monoclinic Y4Pt5Zn (space group C2/m) | r2SCAN | energy above hull 7 meV/atom | cohesive energy 5.86 eV/atom | states at Fermi level 0.45 per eV per atom | unenhanced Sommerfeld coefficient 10.7 mJ/(mol K²) | density 11.36 g/cm³ | formation energy with spin-orbit coupling -1.194 eV/atom
CuAgAl2 (space group Cmcm) | r2SCAN | energy above hull 91 meV/atom | cohesive energy 3.56 eV/atom | states at Fermi level 0.27 per eV per atom | unenhanced Sommerfeld coefficient 2.56 mJ/(mol K²) | density 6.29 g/cm³
hcp calcium metal (Ca) | r2SCAN | entropy at 298.15 K 42.62 J/(mol K); vs measured: Ca (fcc, Fm-3m): standard entropy 9.95 cal/(mol K)
CrIr5 (space group Cmmm) | PBEsol+DMFT | electronic heat capacity coefficient γ 17.778 mJ/(mol K²)
tetragonal ZnPd3 (space group I4/mmm) | PBEsol+DMFT | electronic heat capacity coefficient γ 2.556 mJ/(mol K²)
hexagonal Ti4SiC2S(11-20) (space group P-6m2), film thickness 4.6 Å | PBEsol+DMFT | electronic heat capacity coefficient γ 8.560 mJ/(mol K²)
antiperovskite Ni3ZnC | r2SCAN | energy above hull 108 meV/atom | cohesive energy 4.65 eV/atom | states at Fermi level 0.89 per eV per atom | unenhanced Sommerfeld coefficient 10.55 mJ/(mol K²) | density 8.10 g/cm³
a-Al2O3–SiO2–MgO (47.1 mol% Al2O3, 42.6 mol% SiO2, 10.3 mol% MgO) | r²SCAN+rVV10 (remark: a learned potential made the glass) | vibrational entropy at 300 K 1.64 k_B per atom | zero-point energy 94.5 meV/atom
orthorhombic Y4BTe3 (space group Cmmm) | r²SCAN+rVV10 | energy above hull 43 meV/atom | cohesive energy 5.21 eV/atom | states at Fermi level 0.29 per eV per atom | unenhanced Sommerfeld coefficient 5.52 mJ/(mol K²) | density 5.79 g/cm³ | formation energy with spin-orbit coupling -1.305 eV/atom
a-Si62H24N7O7 (2.115 g/cm3) | r²SCAN+rVV10 (remark: a learned potential made the glass; the alloy has partly unmixed) | vibrational entropy at 300 K 1.88 k_B per atom | zero-point energy 107 meV/atom
gamma-MoC (space group P-6m2), -1% biaxial strain in the (0001) plane | PBEsol+DMFT | electronic heat capacity coefficient γ 0.988 mJ/(mol K²); vs measured: unstrained MoC (phase not stated): Sommerfeld coefficient 4.4 mJ/(mol K²) (nearly stoichiometric, composition closest to 1:1)
FeIrAs6 (space group C2/m) | r2SCAN | energy above hull 14 meV/atom | cohesive energy 3.91 eV/atom | states at Fermi level 0.03 per eV per atom | unenhanced Sommerfeld coefficient 0.56 mJ/(mol K²) | density 7.77 g/cm³ | formation energy with spin-orbit coupling -0.281 eV/atom
L10 VPt, (001) plane strained biaxially by -2% | PBEsol+DMFT | electronic heat capacity coefficient γ 4.176 mJ/(mol K²)
tetragonal V5CoIr4 (space group P4/mmm) | r2SCAN | energy above hull 79 meV/atom | cohesive energy 6.12 eV/atom | states at Fermi level 0.92 per eV per atom | unenhanced Sommerfeld coefficient 21.7 mJ/(mol K²) | density 13.44 g/cm³ | formation energy with spin-orbit coupling -0.458 eV/atom
tetragonal Ni4InSn6 (space group I-42m) | PBEsol+DMFT | electronic heat capacity coefficient γ 12.50 mJ/(mol K²)
rhombohedral ordered SrSe0.5S0.5 (space group R-3m) | r²SCAN+rVV10 | vibrational entropy (50 K) 7.8 J/(mol K) | vibrational entropy (100 K) 26.4 J/(mol K) | vibrational entropy (200 K) 55.0 J/(mol K) | vibrational entropy (298 K) 73.6 J/(mol K) | vibrational entropy (600 K) 107.6 J/(mol K) | vibrational entropy (1000 K) 133.0 J/(mol K)